Simulation summary

[r²SCAN] Cu3Nb2O8 [P-1, triclinic], (0 0 1) face: valence band maximum below the vacuum level = 6.9 eV
[HSE] ordered Ge0.75Si0.25O2 [P3221, trigonal], (20-21) face, outermost layer O, subsurface 3 O, from the bulk band edges: valence band maximum below the vacuum level = 10.5 eV
[r²SCAN] MgZn2BeO4 [I-42m, tetragonal], (1 1 0) face, outermost layer O, subsurface 2 Zn, from the bulk band edges: valence band maximum below the vacuum level = 6.4 eV
[HSE] Cu2NiO3 [Pmmn, orthorhombic], (1 0 0) face, outermost layer Cu2NiO3, subsurface Cu2NiO3, from the bulk band edges: valence band maximum below the vacuum level = 5.6 eV